First-principles data

PBEsol gives BaNbO2N (Pmc21) a unit-cell volume of 140.0 Å³ and a number of formula units Z of 2.

r2SCAN+rVV10 gives rhombohedral KCsGe2I6 (R3, No. 146) a unit cell volume (hexagonal axes) of 1254 Å³ and a number of formula units Z of 3.

PET-OMAD-S (machine-learned potential) predicts that cubic Sc4AsN3 (Pm-3m, No. 221) has a unit-cell volume of 108.1 Å³, a number of atoms in the cell of 8 and a volume per atom of 13.52 Å³.

TM predicts that tetragonal Al2BAs3 (I-4m2, No. 119) has a unit cell volume of 233.1 Å³, a number of formula units Z of 2 and a volume per atom of 19.42 Å³.

r2SCAN+rVV10 gives monoclinic Al2LiSbN4 (Pc, No. 7) a cell volume V (16 atoms) of 183.8 Å³.

r2SCAN+rVV10 predicts that orthorhombic KB2PO6 (Pna21, No. 33) has a unit cell volume (40 atoms) of 521.6 Å³.

LDA predicts that orthorhombic AlGaCuHf (Pmmm, No. 47) has a unit cell volume of 60.46 Å³ and a number of atoms in the cell of 4.

PBE gives monoclinic Cs3BAs2 (C2/c, No. 15) a unit-cell volume (24 atoms) of 976.8 Å³.

r2SCAN predicts that SnSi7 (P-4m2) has a unit cell volume of 173.6 Å³, a number of formula units Z of 1 and a volume per atom of 21.70 Å³.

r2SCAN gives orthorhombic Ga3Ir3TiHf2Ca3 (Imm2, No. 44) a cell volume of 415.6 Å³ and a number of formula units Z of 2.

r2SCAN gives Hf5Sn3B (P63/mcm) a cell volume V of 354.6 Å³ and a number of formula units Z of 2.

PBEsol predicts that cubic HfCaSrGeO6 (F-43m, No. 216) has a unit cell volume (40 atoms) of 480.3 Å³.

r2SCAN+U predicts that Ba2CuO3 (Immm) has a volume of the conventional unit cell (Z = 2) of 204.6 Å³.

PBE gives cubic titanium (Im-3m, No. 229) a volume of the conventional unit cell of 34.52 Å³ and a number of atoms in the cell of 2.

r2SCAN gives monoclinic Bi2O9Se2 (C2/m, No. 12) a unit cell volume of 852.8 Å³, a number of atoms in the cell of 52 and a volume per atom of 16.40 Å³.

HSE06 gives Zn2SnTe3 (P-3m1) a unit cell volume (6 atoms) of 156.4 Å³.

MACE-MPA-0 (machine-learned potential) predicts that monoclinic GeC2O6 (C2, No. 5) has a volume of the conventional unit cell (Z = 2) of 173.0 Å³.

EAM (force field) gives L12-ordered Cu3Ag a volume of the unit cell of 54.16 Å³ and a number of formula units Z of 1.

PBE predicts that WMoGe2Si2 (C2/m) has a conventional cell volume of 174.1 Å³ and a number of atoms in the cell of 12.

r2SCAN gives rhombohedral ScLa3O6 (R-3, No. 148) a cell volume V (hexagonal axes, Z = 6) of 991.2 Å³.

r2SCAN predicts that NdBe2BN3H (Ama2) has a cell volume of 310.4 Å³ and a number of formula units Z of 4.

r2SCAN gives cubic Ta8C7 (Fm-3m, No. 225) a unit-cell volume (60 atoms) of 700.2 Å³.

r2SCAN+rVV10 gives rhombohedral CaMgO4 (R-3, No. 148) a unit cell volume (hexagonal axes, Z = 12) of 802.8 Å³ and a volume per atom of 11.15 Å³.

r2SCAN predicts that orthorhombic Al2Au6Ag (Amm2, No. 38) has a unit-cell volume of 329.0 Å³ and a number of atoms in the cell of 18.

r2SCAN predicts that cubic Al2Mg3Si3O12 (Ia-3d, No. 230) has a volume of the unit cell (Z = 8) of 1501 Å³ and a volume per atom of 9.380 Å³.

r2SCAN predicts that HfSi4CGe4 (R3m) has a unit cell volume (hexagonal axes) of 578.2 Å³, a number of atoms in the cell of 30 and a volume per atom of 19.27 Å³.

r2SCAN predicts that K2AuBr4 (P4/mmm) has a unit-cell volume of 239.9 Å³ and a number of formula units Z of 1.

PBEsol predicts that rhombohedral CuNiIrBa (R3m, No. 160) has a conventional cell volume (hexagonal axes, 12 atoms) of 245.2 Å³ and a volume per atom of 20.43 Å³.

PBEsol predicts that orthorhombic AgPtMo3W3 (Pmmm, No. 47) has a volume of the unit cell of 123.0 Å³ and a number of formula units Z of 1.

r2SCAN gives trigonal SrSiV2O8 (P-3m1, No. 164) a conventional cell volume (12 atoms) of 160.5 Å³.

r2SCAN predicts that hexagonal SnGaRb (P63/mmc, No. 194) has a unit cell volume of 212.3 Å³ and a number of atoms in the cell of 6.

MACE-MPA-0 (machine-learned potential) predicts that trigonal Ni2CoSi6 (P-3m1, No. 164) has a volume of the unit cell (9 atoms) of 119.3 Å³.